First-principles data

Within DFT-r2SCAN, TlBa<sub>2</sub>O<sub>3</sub>Br (P4/nmm, tetragonal) is found to have a Tl-site V<sub>zz</sub> of 6.66 ×10²¹ V/m², a η<sub>Q</sub>(Tl) of 0.00, a Br-site V<sub>zz</sub> of 3.40 ×10²¹ V/m², a η<sub>Q</sub>(Br) of 0.00, a magnitude of the Br quadrupole coupling constant of 25.4 MHz and a highest Br NQR frequency of 12.7 MHz.
Within r²SCAN+U, MnCr<sub>2</sub>TeO<sub>8</sub> (Cmmm, orthorhombic) is found to have a Mn-site V<sub>zz</sub> of -7.77 ×10²¹ V/m², a η<sub>Q</sub>(Mn) of 0.09, a magnitude of the Mn quadrupole coupling constant of 62.0 MHz, a highest Mn NQR frequency of 18.6 MHz, a Cr-site V<sub>zz</sub> of 2.69 ×10²¹ V/m² and a η<sub>Q</sub>(Cr) of 0.51.
RbAuGeS<sub>3</sub> (C2/m, monoclinic) was studied in r²SCAN+rVV10, where its Rb-site V<sub>zz</sub> equals 4.14 ×10²¹ V/m², its η<sub>Q</sub>(Rb) equals 0.11, its magnitude of the Rb quadrupole coupling constant equals 13.4 MHz, its highest Rb NQR frequency equals 6.70 MHz, its Ge-site V<sub>zz</sub> equals 7.00 ×10²¹ V/m² and its η<sub>Q</sub>(Ge) equals 0.98.
Within r²SCAN+rVV10, C<sub>10</sub>H<sub>10</sub>AuCl<sub>5</sub>N<sub>2</sub> (Ibam, orthorhombic) is found to have a N-site V<sub>zz</sub> of 1.88 ×10²¹ V/m², a η<sub>Q</sub>(N) of 0.85, a magnitude of the N quadrupole coupling constant of 0.928 MHz and a highest N NQR frequency of 0.893 MHz.
AlNbCl<sub>8</sub> (Cmcm, orthorhombic) was studied in r²SCAN+rVV10, where its Al-site V<sub>zz</sub> equals 2.42 ×10²¹ V/m², its η<sub>Q</sub>(Al) equals 0.91, its magnitude of the Al quadrupole coupling constant equals 8.58 MHz, its highest Al NQR frequency equals 2.30 MHz, its Nb-site V<sub>zz</sub> equals -10.1 ×10²¹ V/m² and its η<sub>Q</sub>(Nb) equals 0.44.
Within DFT-r2SCAN, NdMoReO<sub>8</sub> (P2<sub>1</sub>/c, monoclinic) is found to have a Mo-site V<sub>zz</sub> of -1.43 ×10²¹ V/m², a η<sub>Q</sub>(Mo) of 0.22, a magnitude of the Mo quadrupole coupling constant of 0.758 MHz, a highest Mo NQR frequency of 0.225 MHz, a Re-site V<sub>zz</sub> of -2.11 ×10²¹ V/m² and a η<sub>Q</sub>(Re) of 0.38.
Within DFT-r2SCAN, CaRhIrO<sub>6</sub> (P-31c, trigonal) is found to have an O-site V<sub>zz</sub> of -5.86 ×10²¹ V/m², a η<sub>Q</sub>(O) of 0.98, a magnitude of the O quadrupole coupling constant of 3.62 MHz and a highest O NQR frequency of 0.962 MHz.
LaSc2Cu2Ga2 (R-3m) was studied in DFT-r2SCAN, where its Ga-site V<sub>zz</sub> equals 1.75 ×10²¹ V/m², its η<sub>Q</sub>(Ga) equals 0.00, its magnitude of the Ga quadrupole coupling constant equals 7.25 MHz and its highest Ga NQR frequency equals 3.62 MHz.
Within r²SCAN+rVV10, K<sub>4</sub>BeP<sub>2</sub> (R-3m, rhombohedral) is found to have a Be-site V<sub>zz</sub> of -1.27 ×10²¹ V/m², a η<sub>Q</sub>(Be) of 0.00, a magnitude of the Be quadrupole coupling constant of 1.62 MHz, a highest Be NQR frequency of 0.812 MHz, a P-site V<sub>zz</sub> of -1.94 ×10²¹ V/m² and a η<sub>Q</sub>(P) of 0.00.
Sr<sub>3</sub>Pd<sub>4</sub>Ge<sub>4</sub> (I-43m, cubic) was studied in DFT-r2SCAN, where its Sr-site V<sub>zz</sub> equals -12.1 ×10²¹ V/m², its η<sub>Q</sub>(Sr) equals 0.00, its magnitude of the Sr quadrupole coupling constant equals 89.2 MHz, its highest Sr NQR frequency equals 14.9 MHz, its Pd-site V<sub>zz</sub> equals 1.15 ×10²¹ V/m² and its η<sub>Q</sub>(Pd) equals 0.00.
Ti<sub>2</sub>NiIr<sub>2</sub>AuAl<sub>2</sub> (P-4m2, tetragonal) was studied in DFT-r2SCAN, where its Ti-site V<sub>zz</sub> equals -1.43 ×10²¹ V/m², its η<sub>Q</sub>(Ti) equals 0.42, its magnitude of the Ti quadrupole coupling constant equals 8.57 MHz, its highest Ti NQR frequency equals 1.80 MHz, its Ni-site V<sub>zz</sub> equals -4.10 ×10²¹ V/m² and its η<sub>Q</sub>(Ni) equals 0.00.
Within DFT-r2SCAN, Y4SiTeS2 (P2/m) is found to have a Si-site V<sub>zz</sub> of 0.17 ×10²¹ V/m², a η<sub>Q</sub>(Si) of 0.91, a Te-site V<sub>zz</sub> of 4.34 ×10²¹ V/m² and a η<sub>Q</sub>(Te) of 0.37.
Within DFT-r2SCAN, CoRu<sub>3</sub> (Pmmn, orthorhombic) is found to have a Co-site V<sub>zz</sub> of -0.74 ×10²¹ V/m², a η<sub>Q</sub>(Co) of 0.11, a magnitude of the Co quadrupole coupling constant of 7.48 MHz and a highest Co NQR frequency of 1.60 MHz.
Within DFT-r2SCAN, LaRh<sub>2</sub>Al<sub>10</sub> (Cmcm, orthorhombic) is found to have a La-site V<sub>zz</sub> of 1.09 ×10²¹ V/m², a η<sub>Q</sub>(La) of 0.72, a magnitude of the La quadrupole coupling constant of 5.43 MHz, a highest La NQR frequency of 1.10 MHz, a Rh-site V<sub>zz</sub> of 2.02 ×10²¹ V/m² and a η<sub>Q</sub>(Rh) of 0.95.
Within r²SCAN+U, Ba<sub>2</sub>CuMgSb<sub>2</sub>F<sub>14</sub> (P-1, triclinic) is found to have a Mg-site V<sub>zz</sub> of -1.08 ×10²¹ V/m², a η<sub>Q</sub>(Mg) of 0.29, a magnitude of the Mg quadrupole coupling constant of 5.17 MHz and a highest Mg NQR frequency of 1.53 MHz.
Within r²SCAN+rVV10, CsAuSeS<sub>2</sub> (C2/c, monoclinic) is found to have a Cs-site V<sub>zz</sub> of 3.16 ×10²¹ V/m², a η<sub>Q</sub>(Cs) of 0.20, a magnitude of the Cs quadrupole coupling constant of 0.262 MHz, a highest Cs NQR frequency of 0.056 MHz, a Se-site V<sub>zz</sub> of -66.0 ×10²¹ V/m² and a η<sub>Q</sub>(Se) of 0.33.
Within r²SCAN+U, clinopyroxene CaFeGe<sub>2</sub>O<sub>6</sub> is found to have a Ge-site V<sub>zz</sub> of -11.5 ×10²¹ V/m², a η<sub>Q</sub>(Ge) of 0.55, a magnitude of the Ge quadrupole coupling constant of 54.7 MHz and a highest Ge NQR frequency of 8.89 MHz.
Within DFT-r2SCAN, Sr<sub>2</sub>Pd<sub>12</sub>P<sub>7</sub> (P-3, trigonal) is found to have a Sr-site V<sub>zz</sub> of -0.48 ×10²¹ V/m², a η<sub>Q</sub>(Sr) of 0.00, a magnitude of the Sr quadrupole coupling constant of 3.51 MHz and a highest Sr NQR frequency of 0.585 MHz.
Ti<sub>3</sub>NSe<sub>3</sub> (P2<sub>1</sub>/m, monoclinic) was studied in DFT-r2SCAN, where its N-site V<sub>zz</sub> equals -1.02 ×10²¹ V/m², its η<sub>Q</sub>(N) equals 0.44, its magnitude of the N quadrupole coupling constant equals 0.505 MHz and its highest N NQR frequency equals 0.434 MHz.
Cu<sub>2</sub>InAlSe<sub>2</sub>S<sub>2</sub> (P1, triclinic) was studied in DFT-r2SCAN, where its In-site V<sub>zz</sub> equals -1.71 ×10²¹ V/m², its η<sub>Q</sub>(In) equals 0.10, its magnitude of the In quadrupole coupling constant equals 31.8 MHz, its highest In NQR frequency equals 5.30 MHz, its Al-site V<sub>zz</sub> equals 0.46 ×10²¹ V/m² and its η<sub>Q</sub>(Al) equals 0.70.
Within DFT-r2SCAN, YPd<sub>9</sub>Al<sub>2</sub> (P4/mmm, tetragonal) is found to have an Y-site V<sub>zz</sub> of -0.31 ×10²¹ V/m², a η<sub>Q</sub>(Y) of 0.00, an Al-site V<sub>zz</sub> of -0.22 ×10²¹ V/m², a η<sub>Q</sub>(Al) of 0.00, a magnitude of the Al quadrupole coupling constant of 0.795 MHz and a highest Al NQR frequency of 0.238 MHz.
Within DFT-r2SCAN, LaIrCuSi2 (I-4m2) is found to have a La-site V<sub>zz</sub> of -3.82 ×10²¹ V/m², a η<sub>Q</sub>(La) of 0.00, a magnitude of the La quadrupole coupling constant of 19.0 MHz, a highest La NQR frequency of 4.08 MHz, a Cu-site V<sub>zz</sub> of 2.58 ×10²¹ V/m² and a η<sub>Q</sub>(Cu) of 0.00.
Within DFT-r2SCAN, Ca<sub>2</sub>Rh<sub>2</sub>Tl<sub>3</sub> (C2/m, monoclinic) is found to have a Ca-site V<sub>zz</sub> of -2.78 ×10²¹ V/m², a η<sub>Q</sub>(Ca) of 0.14, a magnitude of the Ca quadrupole coupling constant of 2.75 MHz, a highest Ca NQR frequency of 0.587 MHz, a Rh-site V<sub>zz</sub> of -6.71 ×10²¹ V/m² and a η<sub>Q</sub>(Rh) of 0.75.
Within r²SCAN+rVV10, FrRb<sub>2</sub>Ag<sub>3</sub>As<sub>2</sub> (R-3m, rhombohedral) is found to have a Fr-site V<sub>zz</sub> of -9.77 ×10²¹ V/m², a η<sub>Q</sub>(Fr) of 0.00, a Rb-site V<sub>zz</sub> of 2.21 ×10²¹ V/m², a η<sub>Q</sub>(Rb) of 0.00, a magnitude of the Rb quadrupole coupling constant of 7.13 MHz and a highest Rb NQR frequency of 3.57 MHz.
Within r²SCAN+rVV10, AuGeTe<sub>3</sub> (C2/m, monoclinic) is found to have a Ge-site V<sub>zz</sub> of -1.33 ×10²¹ V/m², a magnitude of the Ge quadrupole coupling constant of 6.30 MHz and a highest Ge NQR frequency of 1.05 MHz.
LaCo<sub>4</sub> (I4/mmm, tetragonal) was studied in DFT-r2SCAN, where its La-site V<sub>zz</sub> equals -3.68 ×10²¹ V/m², its η<sub>Q</sub>(La) equals 0.00, its magnitude of the La quadrupole coupling constant equals 18.3 MHz and its highest La NQR frequency equals 3.92 MHz.
Within DFT-r2SCAN, HfTaB<sub>2</sub> (Amm2, orthorhombic) is found to have a Hf-site V<sub>zz</sub> of -7.10 ×10²¹ V/m², a η<sub>Q</sub>(Hf) of 0.46, a magnitude of the Hf quadrupole coupling constant of 578 MHz, a highest Hf NQR frequency of 121 MHz, a Ta-site V<sub>zz</sub> of -11.3 ×10²¹ V/m² and a η<sub>Q</sub>(Ta) of 0.29.
ZrTaIr<sub>2</sub> (Pmma, orthorhombic) was studied in DFT-r2SCAN, where its Zr-site V<sub>zz</sub> equals 4.65 ×10²¹ V/m², its η<sub>Q</sub>(Zr) equals 0.03, its magnitude of the Zr quadrupole coupling constant equals 19.8 MHz, its highest Zr NQR frequency equals 5.94 MHz and its Ta-site V<sub>zz</sub> equals 4.31 ×10²¹ V/m².
Sr<sub>5</sub>P<sub>3</sub> (P6<sub>3</sub>/mcm, hexagonal) was studied in r²SCAN+rVV10, where its P-site V<sub>zz</sub> equals 2.14 ×10²¹ V/m² and its η<sub>Q</sub>(P) equals 0.69.
TiW<sub>4</sub>B<sub>6</sub> (Cmmm, orthorhombic) was studied in DFT-r2SCAN, where its Ti-site V<sub>zz</sub> equals 0.50 ×10²¹ V/m², its η<sub>Q</sub>(Ti) equals 0.22, its magnitude of the Ti quadrupole coupling constant equals 3.01 MHz and its highest Ti NQR frequency equals 0.643 MHz.
LaMgAuP<sub>2</sub> (P3m1, trigonal) was studied in DFT-r2SCAN, where its La-site V<sub>zz</sub> equals 1.40 ×10²¹ V/m², its η<sub>Q</sub>(La) equals 0.00, its magnitude of the La quadrupole coupling constant equals 6.96 MHz, its highest La NQR frequency equals 1.49 MHz, its Mg-site V<sub>zz</sub> equals -0.41 ×10²¹ V/m² and its η<sub>Q</sub>(Mg) equals 0.00.
Within DFT-r2SCAN, CoRhPt (I4mm) is found to have a Co-site V<sub>zz</sub> of 3.54 ×10²¹ V/m², a η<sub>Q</sub>(Co) of 0.00, a magnitude of the Co quadrupole coupling constant of 36.0 MHz, a highest Co NQR frequency of 7.71 MHz and a η<sub>Q</sub>(Rh) of 0.00.